formula  space group  functional  distance from iridium to the closest atom in its first coordination shell [Å]  first-shell Ir bond distance (max.) [Å]
IrPt<sub>10</sub>Rh  No. 12  DFT-r2SCAN  2.750  2.771